Calculated properties

crystal	space group	method	conventional cell volume [Å³]	number of formula units Z
CaO$_{6}$Ti$_{4}$	Cmcm, #63	DFT-r2SCAN	450.6	4